crystal	space group	system	experimental value	theory	remark	result
orthorhombic SrAg2SnS4	I222	-	-	r2SCAN	-	V/N 24.0 Å³ per atom
ScCuGa2	R-3m	-	-	PBEsol	-	Debye temperature from elastic wave velocities 365.4 K
Sc2HfRu3Ge3	Amm2	-	-	r2SCAN	-	plasma frequency ω_p 3.59 eV; root-mean-square Fermi velocity 4.74 ×10⁵ m/s; product of electrical resistivity ρ and carrier mean free path λ 18.9 ×10⁻¹⁶ Ω m²; lowest plasma frequency ω_p 1.14 eV; maximum plasma frequency 5.95 eV; ρλ product along the best axis 7.05 ×10⁻¹⁶ Ω m²
GaAs0.4375Sb0.5625/AlAs on In0.125Al0.875As(001)	-	-	-	HSE06 + spin-orbit coupling	-	conduction-band offset (AlAs minus GaAs0.4375Sb0.5625) -0.104 eV; valence-band offset (GaAs0.4375Sb0.5625 minus AlAs) 1.23 eV; computed band gap E_g of GaAs0.4375Sb0.5625 0.786 eV; computed band gap E_g of AlAs 1.91 eV
tetragonal MnNi2ZnN	P4/mmm	-	-	r2SCAN	-	⟨q_Bader⟩(Mn) 0.90 e; ⟨q_Bader⟩(Ni) 0.21 e; ⟨q_Bader⟩(Zn) 0.06 e; ⟨q_Bader⟩(N) -1.38 e
GaAs(100) grown on AlGaAs2(001) [zincblende (100)], fit 4	-	-	the interface of GaAs with Ga0.5Al0.5As: valence band offset 210 meV (in size, deduced from two-dimensional hole gas at modulation-doped heterojunction)	r²SCAN+rVV10 with HSE06 band edges	not checked against measurements	valence-band offset (GaAs minus AlGaAs2) 0.27 eV; conduction-band offset (GaAs minus AlGaAs2) -0.17 eV
Cs3As2Cl9	P-3m1	-	-	r²SCAN+rVV10	-	convex hull distance ΔE_hull 0.0 meV atom⁻¹; E_coh 3.05 eV per atom; theoretical density 3.49 g/cm³
tetragonal Li2InGaTe4	I-4	external pressure of 8 GPa	-	r2SCAN	-	length of lattice vector a 5.975 Å; cell parameter along the c axis 11.77 Å; theoretical density 5.603 g/cm³; mean nearest-neighbour distance 2.544 Å